First-principles data

Formula, Space group, Method, Result
inverse perovskite La3InO, -, DFT-r2SCAN, logarithmic average phonon frequency ω_log in r2SCAN 13.2 meV; r2SCAN product λ⟨ω²⟩ of EPC constant and mean square phonon frequency 104 meV²
MgB2, Cmmm, DFT-r2SCAN, logarithmic average phonon frequency ω_log in r2SCAN 47.4 meV; intrinsic London penetration depth calculated with r²SCAN 42 nm; r2SCAN superconducting coherence length in the clean limit 258 nm; superconducting gap variation over the Fermi surface (r2SCAN) 70 %; r2SCAN product λ⟨ω²⟩ of EPC constant and mean square phonon frequency 1873 meV²